Calculated properties

At the TM level, Sn2GePb5 in R3m shows a density of states within about 0.2 eV of the Fermi energy of 0.251 states/eV per atom. According to DFT (PBEsol), Nb<sub>2</sub>Rh<sub>5</sub>Pt<sub>5</sub>(100) surface in No. 12 (t<sub>film</sub> = 10.4 Å) has a density of states within about 0.2 eV of the Fermi energy of 1.108 states/eV per atom. According to DFT (PBEsol), LaPd<sub>2</sub>GeSi in No. 107 has a density of states within about 0.2 eV of the Fermi energy of 0.549 states/eV per atom, a G<sub>VRH</sub> of 51.42 GPa, a Young's modulus E in the Hill approximation of 135.7 GPa, a c<sub>11</sub> of 192.0 GPa, a c<sub>12</sub> of 70.55 GPa and a c<sub>13</sub> of 104.7 GPa. At the HSE06 hybrid DFT level, Heusler ZrNi<sub>2</sub>Sn shows a density of states within about 0.2 eV of the Fermi energy of 0.323 states/eV per atom and an average Fermi velocity of 5.623 10⁵ m/s. At the LDA (VWN) level, Sn<sub>2</sub>Se<sub>3</sub>Te in No. 156 shows a density of states within about 0.2 eV of the Fermi energy of 0.225 states/eV per atom. According to r2SCAN meta-GGA, Rh has a density of states within about 0.2 eV of the Fermi energy of 1.267 states/eV per atom, an average Fermi velocity of 6.322 10⁵ m/s, a G<sub>VRH</sub> of 162.0 GPa, a Young's modulus E in the Hill approximation of 408.0 GPa, a c<sub>11</sub> of 445.2 GPa and a c<sub>12</sub> of 201.3 GPa. Measurements on Rh (Fm-3m) find a shear modulus of 153 GPa, a Young's modulus of 378 GPa (fcc, 293 K, dynamic), a C11 of 413 GPa (fcc, 300 K) and a C12 of 194 GPa (fcc, 300 K). At the DFT (PBEsol) level, W2Ta3Ni in Cm shows a density of states within about 0.2 eV of the Fermi energy of 0.815 states/eV per atom. At the r2SCAN meta-GGA level, AlAg in No. 51 shows a density of states within about 0.2 eV of the Fermi energy of 0.163 states/eV per atom. According to DFT (PBEsol), K<sub>2</sub>TiRuC<sub>6</sub> in No. 225 has a density of states within about 0.2 eV of the Fermi energy of 0.472 states/eV per atom. According to r2SCAN meta-GGA, WMo3 in Immm (on the lattice of TiMo3) has a density of states within about 0.2 eV of the Fermi energy of 0.508 states/eV per atom, an average Fermi velocity of 7.455 10⁵ m/s, a directionally averaged bare plasma frequency of 8.027 eV and a mean ρ<sub>0</sub> × λ over crystal directions of 7.055 10⁻¹⁶ Ω m². At the PBEsol+D3(BJ) level, LiCu<sub>2</sub>F<sub>6</sub> in No. 150 shows a density of states within about 0.2 eV of the Fermi energy of 0.547 states/eV per atom, a spin polarization ratio near the Fermi energy of 1.92 % and a highest spin moment of any atom of 0.494 μB. At the HSE06 hybrid DFT level, PdRu<sub>5</sub>Ge<sub>3</sub> in No. 38 shows a density of states within about 0.2 eV of the Fermi energy of 0.521 states/eV per atom. At the r2SCAN+SOC level, Ba<sub>4</sub>Al in No. 87 (using the Ba<sub>4</sub>Ga cell parameters) shows a density of states within about 0.2 eV of the Fermi energy of 0.856 states/eV per atom. At the r2SCAN+rVV10 level, the (010) surface of RuNi5 in Pmmn (15.0 Å film) shows a density of states within about 0.2 eV of the Fermi energy of 0.922 states/eV per atom, a spin polarization ratio near the Fermi energy of -52.02 % and a highest spin moment of any atom of 1.553 μB. At the r2SCAN+SOC level, Hf<sub>2</sub>Al<sub>2</sub>NbN<sub>5</sub> in No. 166 shows a density of states within about 0.2 eV of the Fermi energy of 0.171 states/eV per atom. According to DFT (PBEsol), LaCoSb in I41md (on the lattice of LaCoAs) has a density of states within about 0.2 eV of the Fermi energy of 0.922 states/eV per atom. At the r2SCAN meta-GGA level, LaFeSi<sub>2</sub>(100) surface in No. 63 (t<sub>film</sub> = 10.3 Å) shows a density of states within about 0.2 eV of the Fermi energy of 0.466 states/eV per atom and a highest spin moment of any atom of 2.677 μB. At the DFT (PBEsol) level, Rh<sub>2</sub>RuAl<sub>4</sub> in No. 160 ((0001) plane strained biaxially by +2%) (remark: doubtful: the average over energy may be far from the value at the Fermi level itself, and can even change the other way) shows a density of states within about 0.2 eV of the Fermi energy of 0.699 states/eV per atom. At the HSE12s level, AuZn<sub>3</sub> in No. 194 (using the PdZn<sub>3</sub> cell parameters) shows a density of states within about 0.2 eV of the Fermi energy of 0.203 states/eV per atom. At the HSE06 hybrid DFT level, Y<sub>2</sub>Co<sub>2</sub>Ga in No. 65 shows a density of states within about 0.2 eV of the Fermi energy of 0.458 states/eV per atom, a spin polarization ratio near the Fermi energy of -2.90 % and a highest spin moment of any atom of 1.612 μB. At the DFT-LDA level, AgGa<sub>2</sub>BiSe<sub>2</sub> in No. 119 shows a density of states within about 0.2 eV of the Fermi energy of 0.136 states/eV per atom. At the MVS level, Ti<sub>2</sub>Ru<sub>4</sub>IrAl<sub>3</sub> in No. 99 shows a density of states within about 0.2 eV of the Fermi energy of 0.450 states/eV per atom. At the BEEF-vdW level, BaMg<sub>2</sub>LaFe in No. 123 shows a density of states within about 0.2 eV of the Fermi energy of 0.981 states/eV per atom. At the HSE12s level, La2CuAl3 in Cm shows a density of states within about 0.2 eV of the Fermi energy of 0.388 states/eV per atom. At the MS0 level, Mn<sub>3</sub>Pt in No. 223 (remark: not the ground state) shows a density of states within about 0.2 eV of the Fermi energy of 0.926 states/eV per atom, a spin polarization ratio near the Fermi energy of 21.48 % and a highest spin moment of any atom of 1.790 μB. Experiment gives Mn3Pt (phase not stated) an ordered moment of 3 μB (for Mn, triangular structure, neutron diffraction). At the HSEsol level, Hf<sub>3</sub>TaCN<sub>3</sub> in No. 47 shows a density of states within about 0.2 eV of the Fermi energy of 0.244 states/eV per atom. According to HSE06 hybrid DFT, Cd<sub>3</sub>N<sub>2</sub> in No. 167 has a density of states within about 0.2 eV of the Fermi energy of 0.084 states/eV per atom. At the rVV10 level, ZrTe<sub>2</sub> in No. 186 shows a density of states within about 0.2 eV of the Fermi energy of 0.338 states/eV per atom. According to DFT-LDA, Mn<sub>6</sub>Bi<sub>2</sub>P in No. 189 has a density of states within about 0.2 eV of the Fermi energy of 1.133 states/eV per atom, a spin polarization ratio near the Fermi energy of -43.68 % and a highest spin moment of any atom of 3.209 μB. At the rev-vdW-DF2 level, Zr<sub>3</sub>AgZn<sub>2</sub> in No. 123 ((001) plane strained biaxially by -1.6%) shows a density of states within about 0.2 eV of the Fermi energy of 0.674 states/eV per atom. According to TM, Mg<sub>4</sub>Pd<sub>5</sub>Bi(101) surface in No. 123 (t<sub>film</sub> = 9.5 Å) has a density of states within about 0.2 eV of the Fermi energy of 0.460 states/eV per atom. According to DFT (PBEsol), InGa<sub>2</sub>AlSb<sub>4</sub> in No. 12 has a density of states within about 0.2 eV of the Fermi energy of 0.511 states/eV per atom, a G<sub>VRH</sub> of 16.91 GPa, a Young's modulus E in the Hill approximation of 46.39 GPa, a ν<sub>VRH</sub> of 0.371, a v<sub>L</sub> (polycrystal) of 3.553 km/s and a transverse sound velocity v<sub>t</sub> of the polycrystalline aggregate of 1.606 km/s.